DFT results

[PBEsol] GaAlIn4Li8As2 (space group C2/m): average nearest-neighbor distance around Ga (CN = 14) = 2.994 Å, average nearest-neighbor distance around Al (CN = 14) = 2.998 Å